DFT results

GGA-PBEsol predicts that ZrWSn2Se4S4 (space group P-1) has a bulk modulus B_0 of 32 GPa.
r2SCAN+rVV10 gives monoclinic TaAs2(100) on top of cubic Na2S(111) (remark: this method failed a lab check: work of separation) an interface separation energy of 0.64 J/m².